Calculated properties

## C₇H₈BrNO₂S (space group P2₁/c, No. 14)
r2SCAN+rVV10 results
energy separation ΔE to the next valence band: 0.00 eV

## Na₂TlAgBr₆ (space group R3, No. 146)
r2SCAN+rVV10 results
energy separation ΔE to the next valence band: 0.00 eV

## hydroxylborite (Mg₃(BO₃)(OH)₃)
r2SCAN results
energy separation ΔE to the next valence band: 0.00 eV

## AgNbTeO6 (space group P-31c)
r2SCAN results
energy separation ΔE to the next valence band: 0.06 eV

## Na₂RhCuH₆ (space group P3̄m1, No. 164)
r2SCAN results
energy separation ΔE to the next valence band: 0.00 eV

## Ba₂Cd₂As₂O (space group P6₃/mmc, No. 194)
r2SCAN+rVV10 results
energy separation ΔE to the next valence band: 0.00 eV

## C₁₆H₁₇NO₂S (space group P2₁, No. 4)
r2SCAN+rVV10 results
energy separation ΔE to the next valence band: 0.00 eV

## NaTlInCl₃ (space group P2₁/m, No. 11)
r2SCAN+rVV10 results
energy separation ΔE to the next valence band: 1.77 eV

## La₈GaAl₇O₂₄ (space group Pm3̄m, No. 221)
r2SCAN results
energy separation ΔE to the next valence band: 0.00 eV

## SrGa₂Te₄ (space group I4/m, No. 87)
r2SCAN+rVV10 results
energy separation ΔE to the next valence band: 0.15 eV

## TaNb₂O₇F (space group Cmmm, No. 65)
r2SCAN results
energy separation ΔE to the next valence band: 0.15 eV

## RbAgBrCl (space group Cmcm, No. 63)
r2SCAN+rVV10 results
energy separation ΔE to the next valence band: 0.00 eV

## Sr3Ac2UN6 (space group C2/m)
r2SCAN results
energy separation ΔE to the next valence band: 0.14 eV

## CdAl₂Br₆Cl₂ (space group P3̄, No. 147)
r2SCAN+rVV10 results
energy separation ΔE to the next valence band: 0.00 eV

## Na₂Mo₄O₁₃ (space group P1̄, No. 2)
r2SCAN results
energy separation ΔE to the next valence band: 0.00 eV

## Na₂MgHfO₄ (space group P2/m, No. 10)
r2SCAN results
energy separation ΔE to the next valence band: 0.02 eV